Simulation summary

Calculations on tetragonal V₂Fe₅SiB₂ in P4/mbm with r²SCAN yield a volume of 10 Å3/atom.
Calculations on triclinic Ca₂Fe(BO₃)₂ in P-1 with r2SCAN+U shifted to the HSE06 gap yield a direct absorption edge (α = 1 μm⁻¹) of 4.98 eV, a calculated onset energy in excess of the band gap E_g of 1.10 eV, a direct absorption edge (α = 10 μm⁻¹) of 5.91 eV, a direct absorption coefficient at 589 nm of 0.00 per μm and a photovoltaic efficiency limit of a 0.5 μm film from direct optical transitions of 0.0 %.
Calculations on orthorhombic Y₄Au₃Ga in Pmm2 with r²SCAN yield a B_0 of 84 GPa.
With r2SCAN + SOC, we obtain for rhombohedral CaBi₂Se₄ in R-3m (remark: The undoped crystal's own electrons and holes change the coefficient by 10 μV/K or more up to 10¹⁸ per cm³ at 600 K and up to 10¹⁹ at 900 K, and the second set's often at heavier doping and lower temperature too. Those values, of which some even have their sign reversed, hang on the gap, and on giving electrons and holes the same relaxation time. r2SCAN usually makes a gap too narrow. HSE06 gives these bands a gap of 0.58 eV) a relaxation-time-normalized electrical conductivity of the undoped crystal parallel to the a axis at room temperature of 0.00045 ×10¹⁸ per Ω m s, a relaxation-time-normalized electrical conductivity of the undoped crystal parallel to the a axis at 600 K of 0.064 ×10¹⁸ per Ω m s, a relaxation-time-normalized electrical conductivity of the undoped crystal parallel to the a axis at 900 K of 0.41 ×10¹⁸ per Ω m s, an undoped conductivity σ along lattice vector c divided by scattering time τ at room temperature of 0.00012 ×10¹⁸ per Ω m s, an undoped conductivity σ along lattice vector c divided by scattering time τ at 600 K of 0.013 ×10¹⁸ per Ω m s and an undoped conductivity σ along lattice vector c divided by scattering time τ at 900 K of 0.064 ×10¹⁸ per Ω m s.
With PBEsol, we obtain for tetragonal PrMo₂Si₂C in P4/mmm (biaxially strained by -2.25% in the (001) plane, cell otherwise fixed) a density of states within about 0.2 eV of the Fermi energy of 0.500 states/eV per atom, an E_strained − E_unstrained of 26.95 meV per atom and a mean in-plane stress (negative in compression) of -12.71 GPa.
With r²SCAN, we obtain for rhombohedral CaZn₃SeTe₃ in R3m a lowest Γ-point phonon frequency excluding acoustic modes (imaginary reported as negative) of 21.18 cm^-1, a mean electronic dielectric constant ε_∞ of 6.539 and an orientationally averaged refractive index in the long-wavelength limit of 2.557.
Calculations on cubic NbVZn₄ in F-43m with r²SCAN yield a Re(ε) at 633 nm of 3.7 and an imaginary part of the relative permittivity at 633 nm of 28.
Calculations on monoclinic NaHS in P2₁/m with vdW-DF3-opt1 yield a calculated bandgap energy of 3.2 eV.
Calculations on the Hf(Al)–Vac(La) center in rhombohedral perovskite LaAlO₃ with HSE06 (remark: the host may rearrange around Hf_Al–v_La(+2); a lower state of Hf_Al–v_La(+2) may be missing) yield a complex binding energy for (Hf(Al)-Vac(La))²⁺ from Hf(Al)⁺ + Vac(La)⁺ (positive = bound) of 0.72 eV.
Calculations on a P(S) center in orthorhombic CsCuZnHfS₄ in Ama2 with r2SCAN+rVV10, against HSE06's band edges yield an acceptor transition level relative to the valence band maximum of 1.16 eV, an ionisation energy of the defect's deepest level with respect to the closer band edge of 1.16 eV, an acceptor-related photoluminescence band maximum ħω_max of 1.92 eV and a classical capture barrier height in the configuration coordinate diagram of 4.47 eV.
With r2SCAN+U, we obtain for the (11-23) facet of rhombohedral LaFe₃(BO₃)₄ in R32 (3 O termination above B, from the bulk band edges) a surface IP of 6.7 eV.
Calculations on half-Heusler TbNiSb in F-43m with r²SCAN (remark: without LO-TO splitting) yield a highest optical phonon frequency at Γ of 172 cm^-1.
With r²SCAN, we obtain for monoclinic MgPt₂Sn₂ in C2/m an average Bader charge of Mg of 1.57 e, an average Bader charge of Pt of -1.27 e and an average Bader charge of Sn of 0.48 e.
Calculations on ZrMnRh2 in Fm-3m with r2SCAN + SOC yield a local orbital moment on Mn for spin quantisation along the a axis of 0.008 μ_B and a local orbital moment on Rh for spin quantisation along the a axis of 0.022 μ_B.
With r²SCAN, we obtain for Ca2RhAl3 in P63/mmc an orbital-resolved DOS at E_F for Ca 3d (eV⁻¹ per Ca atom) of 0.35, an orbital-resolved DOS at E_F for Rh 4d (eV⁻¹ per Rh atom) of 0.40 and an orbital-resolved DOS at E_F for Al 3p (eV⁻¹ per Al atom) of 0.50.
With HSE06, we obtain for orthorhombic ScNiO₃ in Pnma (antiferromagnetic order between adjacent (001) planes) a calculated bandgap energy of 1.6 eV.
Calculations on monoclinic K₂Nb₃SbO₁₁ in C2/c with r²SCAN yield a volume of 12 Å3/atom.
Calculations on Sc5O6 in C2/m with r²SCAN yield a volume of 12 Å3/atom.
With LDA, we obtain for Ti2GaN in P63/mmc an enthalpy of formation of -1.5 eV atom⁻¹.
With r²SCAN, we obtain for orthorhombic CrMnAs₂ in Pnnm a C44 of 42.9 GPa, a C55 of 76.5 GPa and a C66 of 73.5 GPa.
Calculations on tetragonal Fe₄NiPt₃ in I4/mmm with PBEsol yield a net magnetization of 1.6 μB/atom.
With r2SCAN + SOC, we obtain for hexagonal Sc₆CrTe₂ in P-62m a MAE per unit volume of -0.090 MJ/m³ and a magnetocrystalline energy of -0.11 meV per magnetic atom.
Calculations on La2RuN3 in Immm with r²SCAN yield a maximum magnetic moment on an individual atom of 0.99 μ_B, a spontaneous magnetization of 0.00 T, a magnitude of the spin polarisation P at the Fermi energy of 0.00 % and a lowest energy among non-FM spin configurations, referenced to FM of -85 meV per magnetic atom.
Calculations on orthorhombic FeCoB₂ in Amm2 (biaxially strained by +3% in the (100) plane, cell otherwise fixed) with PBEsol (remark: doubtful) yield an E_strained − E_unstrained of 25.68 meV per atom.